Calculated properties

DFT-PBEsol gives Mg1 Pd4 Zn3 (space group P4/mmm) a volume of the conventional unit cell of 112.6 Å³, a number of formula units Z of 1 and a volume per atom of 14.07 Å³. PET-MAD-S 1.6 (machine-learned potential) gives Ba2 F3 Hf2 N3 (space group P4mm) (remark: doubtful: it relaxed to a cell whose proportions differ from the given one's by over 8%) a volume of the conventional unit cell (Z = 1) of 162.8 Å³ and a volume per atom of 16.28 Å³. r2SCAN+rVV10 predicts that Zr8N2O (space group C2/m) has a volume of the conventional unit cell (Z = 2) of 382.9 Å³. DFT-PBEsol gives Hf3 Si1 Ta2 (space group P6₃/mmc) a volume of the conventional unit cell (12 atoms) of 234.1 Å³. PET-OMat-S (machine-learned potential) gives Ca1 Mg2 S5 Sn2 (space group I4/mmm) a volume of the conventional unit cell of 444.4 Å³ and a number of atoms in the cell of 20. PET-MAD-S 1.6+D3(BJ) (machine-learned potential) gives pyrite-type PbO₂ (space group Pa3̄) a volume of the conventional unit cell of 153.7 Å³ and a number of formula units Z of 4. DFT-r2SCAN predicts that MnCo5Al6 (space group Cmmm) has a volume of the conventional unit cell (Z = 2) of 282.5 Å³ and a volume per atom of 11.77 Å³. r2SCAN+rVV10 gives Au1 Cd1 K1 S2 (space group P2/c) a volume of the conventional unit cell (10 atoms) of 252.9 Å³.